DFT results

Task: estimate the DFT (r2SCAN) result for Ag2AuAsS4 (space group I-4).
Answer: electron density-of-states effective mass 0.080 m_e, effective conduction band density of states (300 K) 5.7e+17 cm^-3, energy separation to the next conduction band 2.27 eV, hole effective mass m_h* 0.76 m_e, density-of-states mass m_d* for holes 1.5 m_e and effective density of states in the valence band at 300 K 4.8e+19 cm^-3

Task: estimate the DFT (r2SCAN) result for Ga3PtScY2Ge2 (space group No. 38).
Answer: stiffness coefficient c44 15.2 GPa, stiffness coefficient c55 57.2 GPa and stiffness coefficient c66 82.7 GPa